Within HSE06, In2AgCu2Co3 (No. 160) (remark: another spin order may be lower) is found to have a magnetic moment of 5.76 μB per formula unit. Within r2SCAN+U, Cu12Ag3NaO8 (No. 166) is found to have a magnetic moment of 0.00 μB per formula unit.